RbCr4O8 (I4/m)
functional: PBE
volume of the conventional unit cell: 290.4 Å³
number of atoms in the cell: 26
volume per atom: 11.17 Å³

Mn11Cu7O24 (P1)
functional: r2SCAN
unit cell volume (42 atoms): 427.6 Å³

rhombohedral GeTe
functional: LDA
conventional cell volume (hexagonal axes, Z = 3): 153.4 Å³

NiK2F6 (Fm-3m)
functional: PET-OMAD-S (machine-learned potential)
cell volume V (36 atoms): 529.9 Å³
volume per atom: 14.72 Å³

Al6Au2Pd (Immm)
functional: PET-OMat-S (machine-learned potential)
unit cell volume (Z = 2): 327.5 Å³

ScGaN2 (Cm)
functional: PBE
conventional cell volume: 314.5 Å³
number of formula units Z: 6
volume per atom: 13.10 Å³

ZrTi2N3 (P-3m1)
functional: PBE
cell volume V: 125.3 Å³
number of formula units Z: 2

PtGe2 (Pnnm)
functional: r2SCAN
unit-cell volume (6 atoms): 106.3 Å³
volume per atom: 17.71 Å³

Zn4TeS3 (P-43m)
functional: MACE-MPA-0+D3(BJ) (machine-learned potential)
conventional cell volume: 173.4 Å³
number of atoms in the cell: 8

GeSe (Cmc21)
functional: HSE06+D3(BJ)
cell volume V (Z = 4): 200.9 Å³

TiFeCa2O6 (P2_1/c)
functional: PBE
cell volume V: 216.0 Å³
number of formula units Z: 2

BiSbS3 (Pmc21)
functional: PBE
conventional cell volume: 530.1 Å³
number of formula units Z: 4